Simulation summary

r2SCAN with HSE06 band edges gives interstitial H in beta-SrCN2 (R-3m) (in the growth that favours it most) a defect formation energy ΔH_D,q (q = +1, E_F = E_V) of -0.39 eV, a defect formation energy ΔH_D,q (q = 0, E_F = E_V) of 2.83 eV and a defect formation energy ΔH_D,q (q = -1, E_F = E_V) of 4.69 eV.
r²SCAN predicts that NaBa2AgO4 (P4/mmm) (300 K) has a κ_ph of 4.4 W/m-K, a lattice thermal conductivity κ_pure of isotopically pure material of 4.5 W/m-K, a lattice contribution to the thermal conductivity with 100 nm grains of 3.4 W/m-K, a lattice contribution to the thermal diffusivity of 2.1 mm²/s, a heat capacity at constant volume (C_v) of 2.15 MJ/(m³ K) and a heat-capacity-weighted anharmonic linewidth (% of frequency) of 2.7.
r²SCAN predicts that Cs2Li2ZnF6 (R-3m) has a size of the Li NMR quadrupolar coupling C_Q of 0.442 MHz, a frequency of the uppermost Li NQR line of 0.221 MHz, an electric field gradient V_zz at Zn of 0.012 ×10²¹ V/m², a size of the Zn NMR quadrupolar coupling C_Q of 0.035 MHz and a frequency of the uppermost Zn NQR line of 0.010 MHz.
r²SCAN gives Y4AuAl3 (P4/mmm) a volume-normalized absorption cross section of a small nanosphere in water (400–700 nm) of 15 μm²/μm³ and a volume-normalized absorption cross section of a small nanosphere in water (700–1350 nm) of 4.3 μm²/μm³.
DD-RSH-CAM predicts that a neutral selenium-on-sulfur antisite defect (site 3 of 4) in CdZn5S4Se2 (Pm) (periodic cell with 24 atoms) has a calculated max. energy gap near E_F of 3.203 eV and a calculated energy gap between occupied and unoccupied states of 3.203 eV.
r²SCAN predicts that LiCuHfSeS2 (Cmcm) has an enthalpy of formation of -1.29 eV per atom.
r²SCAN predicts that Co2BeSi (Fm-3m) has an atomic volume of 9.4 Å³/atom.
r2SCAN with HSE06 band edges gives PtAl2 on O-terminated diamond(110) (remark: this method failed its lab check) a Schottky barrier Φ_n of 3.72 eV and a Schottky barrier Φ_p of 1.58 eV.